DFT results

Within r²SCAN, Al1 C1 Ta2 [R3m] is found to have a unit cell volume (hexagonal axes, 12 atoms) of 171.2 Å³.